Calculated properties

Sn4Pt in Ccce, orthorhombic
functional: DFT-PBEsol
unit cell volume (Z = 4): 469.7 Å³
volume per atom: 23.48 Å³

CoF2·2H2O in Imm2, orthorhombic
functional: r2SCAN+U+rVV10
unit cell volume (Z = 2): 139.5 Å³
volume per atom: 7.750 Å³

Au2LaSbAs in P4/nmm, tetragonal
functional: DFT-HSE06
unit cell volume: 235.1 Å³
number of formula units Z: 2

γ-brass Zn8Cu5
functional: DFT-r2SCAN
unit cell volume (52 atoms): 667.2 Å³

PbSc2S4 in R-3m
functional: rev-vdW-DF2
unit cell volume (hexagonal axes): 478.9 Å³
number of formula units Z: 3
volume per atom: 22.81 Å³

C16H16Cl2N4O6 in P-1, triclinic
functional: r2SCAN+rVV10
unit cell volume: 453.6 Å³
number of atoms in the cell: 44
volume per atom: 10.31 Å³

Ni3CoAgNb in R3m, rhombohedral
functional: BEEF-vdW
unit cell volume (hexagonal axes): 232.4 Å³
number of formula units Z: 3

ZrTcO4 in I41md
functional: DFT-r2SCAN
unit cell volume: 287.3 Å³
number of atoms in the cell: 24

IrCo2 in C2/m
functional: GAM
remark: doubtful
unit cell volume: 149.4 Å³
number of formula units Z: 4
volume per atom: 12.45 Å³

HfTaB2 in Amm2
functional: DFT-r2SCAN
unit cell volume (Z = 2): 96.00 Å³
volume per atom: 12.00 Å³

Ga4Co2Fe in Cmmm, orthorhombic
functional: DFT-r2SCAN
unit cell volume: 184.0 Å³
number of formula units Z: 2

NiCr5Nb6 in Immm, orthorhombic
functional: DFT-r2SCAN
unit cell volume (Z = 2): 351.2 Å³
volume per atom: 14.63 Å³

BaPdH3 in Pm-3m
functional: DFT-r2SCAN
unit cell volume (5 atoms): 62.70 Å³

Sn2Zn2AgCu3S8 in P1, triclinic
functional: r2SCAN+SOC
unit cell volume: 330.5 Å³
number of formula units Z: 1
volume per atom: 20.66 Å³

4H-SiC in P63mc
functional: non-SCC DFTB (tight binding)
unit cell volume (Z = 4): 84.37 Å³

AlNi4U in F-43m, cubic
functional: MACE-MPA-0 (machine-learned potential)
unit cell volume: 328.3 Å³
number of formula units Z: 4

Mn3Ni2Ga in Pmmm
functional: DFT-r2SCAN
unit cell volume (Z = 2): 156.0 Å³

Pb3Ca2O8 in C2/m, monoclinic
functional: DFT-HSE06
unit cell volume: 395.1 Å³
number of formula units Z: 2

Hf2BiKO6 in Fm-3m, cubic
functional: DFT (LDA)
unit cell volume: 532.9 Å³
number of formula units Z: 4

PbCsSb in Imm2, orthorhombic
functional: DFT-PBEsol
unit cell volume (Z = 4): 468.6 Å³
volume per atom: 39.05 Å³

orthorhombic Ni3Sb
functional: revTPSS
unit cell volume: 99.60 Å³
number of formula units Z: 2

TaHf2NbSi4 in Pmmm, orthorhombic
functional: DFT-PBEsol
unit cell volume (8 atoms): 129.3 Å³

BeMg3SeTe3 in Cm
functional: vdW-DF3-opt1
unit cell volume: 457.1 Å³
number of formula units Z: 2
volume per atom: 28.57 Å³

Zn2CdS3 in Cc, monoclinic
functional: r2SCAN+rVV10
unit cell volume (24 atoms): 505.4 Å³